First-principles data

Q: What does r²SCAN give for CuRuF6 in P-1?
A: The m_e* at 37° from c is 1.5 mₑ, the conduction-band effective mass 38° off the bc-plane normal is 3.4 mₑ and the m_e* at 14° from the (010) plane normal is 6.0 mₑ.

Q: What does r²SCAN give for Ba₄Ir₃TaO₁₂ in R3̄m?
A: The ab-plane hole mass is 2.2 mₑ and the hole effective mass along the c axis is 2.7 mₑ.

Q: What does r2SCAN+U give for the (010) Y₂CoRuO₆ surface in P2₁/c (terminated by half a plane of O over half a plane of O and Y)?
A: The local moment on the cobalt atoms nearest the surface is 2.39 μ_B and the local moment on the ruthenium atoms nearest the surface is 0.90 μ_B.

Q: What does HSE06 give for C₂₆H₂₆Br₂CuN₆O₂S₂ in P1̄?
A: The computed smallest direct gap is 2.61 eV.

Q: What does r2SCAN+rVV10 with HSE06 band edges give for the hexagonal CdS(101̄0)/cubic antiperovskite Na₃OCl(110) interface, fit 2?
A: The VBO (film relative to the substrate) is -0.193 eV and the CBO (film relative to the substrate) is -1.66 eV.

Q: What does r2SCAN+rVV10 give for C₁₂H₂₁NO₄ in P1?
A: The N 2p electron count per atom (filled states) is 3.9 and the mean energy of the filled nitrogen 2p states measured from the valence band edge is -4.83 eV.

Task: estimate the r2SCAN+rVV10 result for a stack of two TaRuSe₄ monolayers.
Answer: interfacial normal stiffness 58.5 GPa/nm, shear stiffness per unit area 20.6 GPa/nm and interlayer gap d_gap (nucleus to nucleus) 2.651 Å

Q: What does r2SCAN with HSE06 band edges give for Li on Ca's site in CaAl2SiO6 in Cc (remark: further charges may be stable)?
A: The number of unpaired spins in charge state 0 is 1 and the number of unpaired spins in charge state -1 is 0.00.